Calculated properties

KNi2MnCrF12 (space group Pmm2) | r²SCAN+U | magnetic moment 10.00 μB per formula unit
lithium chromium oxide (Li2CrO3) (space group C2/c) | r²SCAN+U | magnetic moment 0.00 μB per formula unit
nickel antimonide (NiSb2) (space group Pa-3) | r²SCAN+rVV10 | magnetic moment 0.00 μB per formula unit
intermetallic FeZn3 (space group Pm-3m) | r2SCAN | magnetic moment 2.25 μB per formula unit
intermetallic Cd3Dy (space group I4/mmm) | r2SCAN | magnetic moment 0.00 μB per formula unit
intermetallic La2Th (space group P-3m1) | r²SCAN+rVV10 | magnetic moment 0.00 μB per formula unit
intermetallic Fe4Pt4Ni (space group I4/mmm) | LDA | magnetic moment 12.66 μB per formula unit
ZrO2 (space group P21/m) | r2SCAN | magnetic moment 0.00 μB per formula unit
Li4RhO4 (space group P42/mnm) | r2SCAN | magnetic moment 3.00 μB per formula unit
Ag16Cd7PdSi8Se24S8 (space group Cm) | r²SCANh | magnetic moment 0.00 μB per formula unit
intermetallic Mn2NiGa3 (space group P4/mmm) | PBEsol (remark: another spin order may be lower) | magnetic moment 4.42 μB per formula unit
calcium gallium arsenide (CaGa2As2) (space group R-3m) | r²SCAN+rVV10 | magnetic moment 0.00 μB per formula unit
cobalt aluminum silicide (Co3AlSi3) (space group Ia-3d) | r2SCAN (remark: the magnetic order is undecided) | magnetic moment 0.24 μB per formula unit
intermetallic CeGd2Pt2 (space group R-3) | r2SCAN | magnetic moment 16.58 μB per formula unit
VSi4C5 (space group P3m1) | PBEsol (remark: another spin order may be lower) | magnetic moment 0.51 μB per formula unit
strontium copper rhodium oxide (Sr3Cu2RhO9) (space group P-3m1) | r2SCAN | magnetic moment 0.00 μB per formula unit
InTe (space group P63/mmc) | r2SCAN | magnetic moment 0.00 μB per formula unit
sodium chromium molybdenum oxide (Na3CrMo2O6) (space group C2/m) | vdW-DF-C09 (remark: not the ground state) | magnetic moment 3.00 μB per formula unit
PtGa2 (space group I4/mcm) | r2SCAN | magnetic moment 0.00 μB per formula unit
Co4Ti3Al (space group Im-3m) | PBEsol+SOC (remark: another spin order may be lower) | magnetic moment 2.26 μB per formula unit
intermetallic HfTiMo (space group Cmcm) | r2SCAN | magnetic moment 0.00 μB per formula unit
C36 NbZn2 (space group P6_3/mmc) | r2SCAN | magnetic moment 0.00 μB per formula unit
intermetallic Co7Ni2Ir (space group C2/m) | r2SCAN | magnetic moment 15.23 μB per formula unit
calcium neodymium aluminum oxide (Ca2NdAlO5) (space group P4mm) | r2SCAN (remark: 4f moments left out) | magnetic moment 0.00 μB per formula unit